Calculated properties

NiAs-type vanadium monotelluride, temperature: 300 by r2SCAN meta-GGA → four-phonon contribution to the total scattering rate of heat-carrying phonons at 300 K (BTE, r2SCAN) 8.3 %, phonon MFP at 50% of cumulative κL at 300 K from the Boltzmann transport equation with r2SCAN 33.2 nm, relative increase in r²SCAN κ_lat at T = 300 K on removing phonon-isotope scattering 5.4 %
Ho2C2Te [C2/c], temperature: 300, grain: 1 by r2SCAN meta-GGA → four-phonon contribution to the total scattering rate of heat-carrying phonons at 300 K (BTE, r2SCAN) 11.8 %, phonon MFP at 50% of cumulative κL at 300 K from the Boltzmann transport equation with r2SCAN 10.7 nm